Calculated properties

Compound & Space group & Method & Result \\
\hline
Mo$_3$CrRh$_4$ & I4/mmm & r²SCAN & max. atomic-sphere spin moment m$_s$ 2.29 μB \\
GdCo$_2$In & Pmma & r²SCAN & max. atomic-sphere spin moment m$_s$ 7.15 μB; altermagnetic stabilisation energy, min E$_{other}$ − min E$_{AM}$ -180 meV per magnetic atom \\
ZrCoPtZn & F-43m & r²SCAN & max. atomic-sphere spin moment m$_s$ 1.62 μB \\
Sc$_4$CoNi$_2$Pt & R-3m & r²SCAN & max. atomic-sphere spin moment m$_s$ 1.42 μB \\
C12H12N4NiO4 & Fddd & r²SCAN+rVV10 & max. atomic-sphere spin moment m$_s$ 1.65 μB \\
FeV3O8 & P-1 & r²SCAN+U & max. atomic-sphere spin moment m$_s$ 3.91 μB \\
CeIrIn & P-62m & r²SCAN & max. atomic-sphere spin moment m$_s$ 0.46 μB \\
TiIn$_2$CsI$_6$ & Cm, monoclinic & r²SCAN+U+rVV10 & max. atomic-sphere spin moment m$_s$ 0.95 μB \\
BaCaMnS3 & Pnma & r²SCAN & max. atomic-sphere spin moment m$_s$ 3.99 μB; altermagnetic stabilisation energy, min E$_{other}$ − min E$_{AM}$ -65 meV per magnetic atom \\
Li$_5$MnCl$_8$ & Cmmm & r²SCAN+U & max. atomic-sphere spin moment m$_s$ 3.79 μB \\
LiPuO$_4$ & P2$_1$/c & r²SCAN+U & max. atomic-sphere spin moment m$_s$ 1.00 μB; average spin splitting in the highest 1 eV of occupied states 0.037 eV; average spin splitting within 1 eV above the conduction band minimum 0.032 eV; altermagnetic stabilisation energy, min E$_{other}$ − min E$_{AM}$ -0.1 meV per magnetic atom \\
double perovskite Ca2CoWO6 & - & r²SCAN+U & max. atomic-sphere spin moment m$_s$ 2.62 μB; altermagnetic stabilisation energy, min E$_{other}$ − min E$_{AM}$ -6.8 meV per magnetic atom \\